{"formula": "In", "sg": "I4/mmm, #139", "xc": "PBE", "cell volume (2 atoms) [Å³]": 54.92}
{"formula": "Lu₃ScZn₂In₂", "sg": "I4mm, #107", "xc": "HSE06", "conventional cell volume (Z = 2) [Å³]": 361.4}
{"formula": "InGaSTe", "sg": "R3m", "xc": "HSE06+D3", "unit-cell volume (hexagonal axes, 12 atoms) [Å³]": 347.5}
{"formula": "CaGaN", "sg": "P4/nmm, #129", "xc": "r2SCAN", "cell volume (6 atoms) [Å³]": 95.10}
{"formula": "AgVI₃", "sg": "C2/m, #12", "xc": "r2SCAN+U+rVV10", "volume of the unit cell (20 atoms) [Å³]": 671.8}
{"formula": "Hf₂Si", "sg": "Pnma, #62", "xc": "r2SCAN", "unit cell volume [Å³]": 227.6, "number of atoms in the cell": 12}
{"formula": "KTeOF3", "sg": "P21", "xc": "r2SCAN", "unit cell volume (Z = 2) [Å³]": 230.5, "volume per atom [Å³]": 19.21}
{"formula": "CuAu-I-type Ga₂SbAs", "xc": "PW91", "conventional cell volume [Å³]": 109.2, "number of formula units Z": 1}
{"formula": "B2NP", "sg": "P-4m2", "xc": "optB86b-vdW", "volume of the unit cell [Å³]": 34.97, "number of formula units Z": 1, "volume per atom [Å³]": 8.742}
{"formula": "MgWN2", "sg": "P21/m", "xc": "r2SCAN", "cell volume (8 atoms) [Å³]": 79.84}
{"formula": "HgCd₂Zn₂", "sg": "R3̄m, #166", "xc": "r2SCAN+rVV10", "unit cell volume (hexagonal axes, 15 atoms) [Å³]": 282.8}
{"formula": "K₃Na₃Bi₂", "sg": "Cm, #8", "xc": "PET-OMat-S (machine-learned potential)", "unit cell volume (16 atoms) [Å³]": 621.6}
{"formula": "InGaSe₂", "sg": "R3m, #160", "xc": "optB88-vdW", "cell volume V (hexagonal axes) [Å³]": 344.7, "number of formula units Z": 3}
{"formula": "SrSnS₃", "sg": "Pnma, #62", "xc": "PBE", "volume of the unit cell (Z = 4) [Å³]": 467.0}
{"formula": "Ba₃SrCa₁₂", "sg": "P4/mmm, #123", "xc": "r2SCAN", "conventional cell volume [Å³]": 768.8, "number of formula units Z": 1, "volume per atom [Å³]": 48.05}
{"formula": "Pr2Zr2O5S2", "sg": "I4/mmm", "xc": "MACE-MPA-0 (machine-learned potential)", "unit cell volume [Å³]": 399.4, "number of atoms in the cell": 22}
{"formula": "CuV₃Se₅", "sg": "P1, #1", "xc": "r2SCAN+rVV10", "cell volume [Å³]": 211.4, "number of formula units Z": 1}
{"formula": "RbSnBr₂Cl", "sg": "I4/mcm, #140", "xc": "r2SCAN+rVV10", "unit cell volume [Å³]": 711.8, "number of atoms in the cell": 20}
{"formula": "LiAgAlGaS₄", "sg": "I4̄, #82", "xc": "PBEsol", "cell volume V [Å³]": 323.7, "number of atoms in the cell": 16}
{"formula": "Y4Pt2Ga5", "sg": "P2/m", "xc": "r2SCAN", "unit-cell volume [Å³]": 234.4, "number of atoms in the cell": 11}
{"formula": "BaIrAl₂In₂", "sg": "Pmc2₁, #26", "xc": "HSE06", "unit cell volume [Å³]": 281.2, "number of formula units Z": 2}
{"formula": "Sr₂Sc₂O₅", "sg": "P4/mmm, #123", "xc": "HSE06", "unit-cell volume (9 atoms) [Å³]": 129.6}
{"formula": "Si₂OBr₆", "sg": "R3̄, #148", "xc": "r2SCAN+D4", "unit cell volume (hexagonal axes, 27 atoms) [Å³]": 918.3}
{"formula": "HfZrCrMo₃", "sg": "R3m, #160", "xc": "r2SCAN+rVV10", "unit-cell volume (hexagonal axes, 18 atoms) [Å³]": 308.6}